Ti₁₁BaO₂₀ (P1̄)
functional: r²SCAN+U
E_form: -3.27 eV/atom

PdAg₃F₈ (R3̄m)
functional: r2SCAN
E_form: -1.41 eV/atom

MoVTi₆C₆N₂ (Pm)
functional: PET-OMAD-S (machine-learned potential)
E_form: -1.07 eV/atom

BiSc₂S (R3̄m)
functional: HSE06
remark: doubtful: it includes the strain energy of another functional's geometry
E_form: -1.36 eV/atom

ScYB₄ (Immm)
functional: r2SCAN
E_form: -0.74 eV/atom

bastnaesite CeCO₃F
functional: r²SCAN+U
E_form: -3.00 eV/atom

MgGeF₆ (Fm3̄m)
functional: LDA
remark: doubtful: it includes the strain energy of another functional's geometry
E_form: -3.10 eV/atom

La3AgIn2 (P-3m1)
functional: r2SCAN
E_form: -0.50 eV/atom

CrMoB₂ (Amm2)
functional: r2SCAN
E_form: -0.44 eV/atom

CoPd2CuGe2 (Pmn21)
functional: r2SCAN
E_form: -0.21 eV/atom

UY₂C₃ (C2/m)
functional: HSE06
E_form: -0.47 eV/atom

CoTaGe (Pnma)
functional: PBE
E_form: -0.42 eV/atom

BrF (P2₁2₁2₁)
functional: r²SCAN+rVV10
E_form: -0.60 eV/atom

AlNiON (P4/nmm)
functional: r2SCAN
E_form: -1.32 eV/atom

CuIrHf (Cmcm)
functional: PBEsol
E_form: -0.60 eV/atom

ZnN₂O₆ (R3̄)
functional: r2SCAN
E_form: -0.58 eV/atom
experimental value: ZnN2O6 (Pa-3): formation enthalpy = -482 kJ/mol, or -0.555 eV/atom (298 K)

C₁₆H₁₈ (C2/c)
functional: r²SCAN+rVV10
E_form: -0.07 eV/atom

Zn₃CdSe₃Te (R3m)
functional: PET-OMat-S (machine-learned potential)
E_form: -0.61 eV/atom

Al₃Zn₂NiY₃ (P6̄2m)
functional: optB86b-vdW
remark: doubtful: it includes the strain energy of another functional's geometry
E_form: -0.57 eV/atom

Ge₅SiC₄ (R3m)
functional: r²SCAN+rVV10
E_form: 0.59 eV/atom

InAgSe₂ (R3m)
functional: r²SCAN+rVV10
E_form: -0.43 eV/atom
experimental value: InAgSe2 (I-42d): formation enthalpy = -241.8 kJ/mol, or -0.6265 eV/atom

ZnCa₂SrO₄ (Cmcm)
functional: r2SCAN
E_form: -2.73 eV/atom

RuAg₂Cl₆ (P1̄)
functional: r²SCAN+rVV10
E_form: -0.75 eV/atom

Si3N (Cmmm)
functional: optPBE-vdW
E_form: 0.52 eV/atom

In₂TlRbBr₄ (P2/m)
functional: r²SCAN+rVV10
E_form: -1.05 eV/atom

ZnSrPF (P4/nmm)
functional: r2SCAN
E_form: -2.12 eV/atom

Bi₈ZnBa₄ (Pmm2)
functional: r²SCAN+rVV10
E_form: -0.71 eV/atom

CoCu₉Sb₂ (P3̄m1)
functional: MACE-MPA-0 (machine-learned potential)
E_form: 0.15 eV/atom

Au₂SrGeS₂Se₂ (C2)
functional: r2SCAN
E_form: -0.79 eV/atom

C₄H₄ClN₃ (P2₁/c)
functional: r²SCAN+rVV10
E_form: -0.02 eV/atom

LaZrGe (P4/nmm)
functional: optB86b-vdW
E_form: -0.68 eV/atom

foordite Nb₂SnO₆
functional: r²SCAN+rVV10
E_form: -2.65 eV/atom